Computed values

r2SCAN+rVV10 run on trigonal NpPb₂Li₂O₆ (P3̄), 237Np nuclear gamma resonance (NGR) spectrum finished: isomer shift against NpAl2 (Np) = -63 mm/s